Calculated properties

We ran SG4 on zinc-blende HgSe (space group F-43m) and found that its unit-cell volume (Z = 4) is 232.1 Å³.

When PdCo2NiSi8 (space group C2/m) is calculated with MACE-MPA-0 (machine-learned potential), the volume of the conventional unit cell (24 atoms) is 331.8 Å³ and the volume per atom is 13.83 Å³.

We ran HSE06+D3 on half-Heusler LiBeSb (space group F-43m) and found that its volume of the unit cell (12 atoms) is 186.8 Å³.

When Ag₂Mn₃BiO₈ (space group R3̄m, #166) is calculated with PBE+U, the unit-cell volume (hexagonal axes) is 543.1 Å³ and the number of atoms in the cell is 42.

When face-centered cubic Li is calculated with r2SCAN, the unit cell volume is 83.76 Å³, the number of atoms in the cell is 4 and the volume per atom is 20.94 Å³.

We ran PBEsol on PtGeO (space group Pca2₁, #29) and found that its unit cell volume (12 atoms) is 164.6 Å³.

When Ba3Ta2O7 (space group I4/mmm) is calculated with r2SCAN, the volume of the unit cell is 361.2 Å³, the number of formula units Z is 2 and the volume per atom is 15.05 Å³.

When MgCdSi (space group P2₁/m, #11) is calculated with r2SCAN, the unit cell volume is 1652 Å³ and the number of atoms in the cell is 78.

We ran HSE06+D3(BJ) on PdSnSe4 (space group C2/m) and found that its cell volume V (12 atoms) is 262.1 Å³.

We ran PET-MAD-S 1.6 (machine-learned potential) on K₂AgCl₃ (space group P3̄m1, #164) and found that its unit cell volume is 163.1 Å³ and its number of formula units Z is 1.

We ran r2SCAN on YZr2 (space group P6/mmm) and found that its unit cell volume is 77.10 Å³ and its number of atoms in the cell is 3.

We ran MACE-MPA-0 (machine-learned potential) on Sb2Ga2O4SeS (space group I4mm) and found that its cell volume V is 329.5 Å³ and its number of atoms in the cell is 20.

When V2CuZn (space group Ama2) is calculated with PBEsol, the conventional cell volume is 206.4 Å³ and the number of formula units Z is 4.

We ran r2SCAN on Pd₄Bi₄Te₃Se (space group R3, #146) and found that its unit cell volume (hexagonal axes) is 892.7 Å³ and its number of formula units Z is 3.

When zinc-blende BAs is calculated with MS2, the unit cell volume is 108.9 Å³ and the number of atoms in the cell is 8.

When NbWS₃Se (space group P3m1, #156) is calculated with PBE+D3(BJ), the volume of the unit cell (Z = 1) is 111.6 Å³.

When FeAlCl6 (space group R3) is calculated with r2SCAN+rVV10, the volume of the conventional unit cell (hexagonal axes) is 539.3 Å³, the number of formula units Z is 3 and the volume per atom is 22.47 Å³.

We ran PET-OMat-S (machine-learned potential) on Ta₃CrMo₂ (space group P4/mmm, #123) and found that its unit cell volume is 97.26 Å³, its number of atoms in the cell is 6 and its volume per atom is 16.21 Å³.

We ran r2SCAN on monoclinic Gd₂W₃O₁₂ and found that its unit cell volume is 943.8 Å³ and its number of atoms in the cell is 68.

When CuSc₃O₆ (space group P2/c, #13) is calculated with r2SCAN, the cell volume is 217.0 Å³ and the number of atoms in the cell is 20.

We ran PBE on Ta₇Os₂B₄ (space group Immm, #71) and found that its volume of the conventional unit cell (26 atoms) is 348.4 Å³ and its volume per atom is 13.40 Å³.

We ran PBE on Hf₈TiFe₁₁ (space group I4/m, #87) and found that its conventional cell volume (40 atoms) is 590.8 Å³.

When PdNi₂InSb (space group P3m1, #156) is calculated with r2SCAN, the unit cell volume is 81.80 Å³ and the number of formula units Z is 1.

When BaCo2Cu (space group Cm) is calculated with HSE06 (remark: doubtful), the unit cell volume (Z = 2) is 187.3 Å³.